When CaPd<sub>2</sub>Si<sub>2</sub> in I4/mmm is calculated with MACE-MPA-0 (machine-learned potential), the conventional cell volume is 177.1 Å³, the number of formula units Z is 2 and the volume per atom is 17.71 Å³.
We ran SevenNet-l3i5 (machine-learned potential) on Heusler Co<sub>2</sub>MnTi in Fm-3m and found that its conventional cell volume is 200.1 Å³ and its number of formula units Z is 4.
We ran DFT (r2SCAN) on ScHf<sub>4</sub>Ti in Amm2 and found that its conventional cell volume (12 atoms) is 260.3 Å³.
When Ni<sub>5</sub>InSi in P4/mmm is calculated with DFT (r2SCAN), the conventional cell volume is 86.80 Å³, the number of atoms in the cell is 7 and the volume per atom is 12.40 Å³.
We ran rVV10 on NbMoWReSe<sub>8</sub> in Pmm2 and found that its conventional cell volume (12 atoms) is 257.1 Å³.
We ran r2SCAN+rVV10 on CaMgTeSe in P6<sub>3</sub>mc and found that its conventional cell volume (Z = 2) is 206.7 Å³ and its volume per atom is 25.84 Å³.
When ScCsSe<sub>2</sub>O<sub>8</sub> in P-3m1 is calculated with MACE-MPA-0 (machine-learned potential), the conventional cell volume is 239.0 Å³ and the number of formula units Z is 1.
We ran DFT (r2SCAN) on KGaSe<sub>2</sub> in I-42d and found that its conventional cell volume (Z = 4) is 461.9 Å³.
When UFeGa5 in I4/mmm is calculated with DFT (PBEsol), the conventional cell volume is 466.2 Å³, the number of atoms in the cell is 28 and the volume per atom is 16.65 Å³.
When wurtzite BP is calculated with PET-OMAD-S (machine-learned potential), the conventional cell volume is 46.21 Å³, the number of formula units Z is 2 and the volume per atom is 11.55 Å³.
When NH<sub>4</sub>CsBr<sub>2</sub> in I4<sub>1</sub>/amd is calculated with DFT (r2SCAN), the conventional cell volume is 711.7 Å³, the number of formula units Z is 4 and the volume per atom is 22.24 Å³.
We ran MACE-MPA-0 (machine-learned potential) on SnGeTe3 in Ima2 (remark: doubtful: it relaxed to a cell whose proportions differ from the given one's by over 8%) and found that its conventional cell volume (Z = 4) is 694.6 Å³ and its volume per atom is 34.73 Å³.
We ran PET-MAD-S 1.6 (machine-learned potential) on Mg<sub>2</sub>CdZnSe<sub>4</sub> in R3m and found that its conventional cell volume (hexagonal axes) is 624.4 Å³ and its number of formula units Z is 3.
When MgNbNi<sub>2</sub>Sn<sub>2</sub> in R3m is calculated with DFT (r2SCAN), the conventional cell volume (hexagonal axes) is 326.3 Å³ and the number of atoms in the cell is 18.
When WZ InAs is calculated with DFT (PBE), the conventional cell volume is 117.9 Å³ and the number of atoms in the cell is 4.
When Sn<sub>3</sub>NBr<sub>3</sub> in P-6 is calculated with r2SCAN+rVV10, the conventional cell volume is 219.4 Å³ and the number of atoms in the cell is 7.
When Y<sub>2</sub>CN<sub>2</sub>O<sub>2</sub> in P-3m1 is calculated with SCAN+rVV10, the conventional cell volume is 96.44 Å³ and the number of formula units Z is 1.
We ran DFT (PBEsol) on Fe4Al3 in I4/mmm and found that its conventional cell volume is 170.0 Å³, its number of atoms in the cell is 14 and its volume per atom is 12.14 Å³.
When Zn<sub>2</sub>Pb<sub>2</sub>SSe<sub>3</sub> in P3m1 is calculated with DFT (PBEsol), the conventional cell volume is 223.4 Å³ and the number of atoms in the cell is 8.
When GeSc<sub>2</sub>Se<sub>2</sub>Te<sub>2</sub> in Imm2 is calculated with PET-MAD-S 1.6 (machine-learned potential), the conventional cell volume (14 atoms) is 375.8 Å³.
We ran PET-OMAD-S (machine-learned potential) on TaTiVSi6 in Fmm2 and found that its conventional cell volume is 491.9 Å³ and its number of formula units Z is 4.
When HfZrSe<sub>2</sub>Te<sub>2</sub> in C2/m is calculated with HSE06+D3(BJ), the conventional cell volume is 314.8 Å³ and the number of atoms in the cell is 12.
We ran DFT (r2SCAN) on Y<sub>5</sub>Al<sub>2</sub>Sn in I4/mcm and found that its conventional cell volume (32 atoms) is 878.7 Å³ and its volume per atom is 27.46 Å³.
When SrCrCoP2 in I-4m2 is calculated with DFT (r2SCAN), the conventional cell volume is 176.4 Å³, the number of formula units Z is 2 and the volume per atom is 17.64 Å³.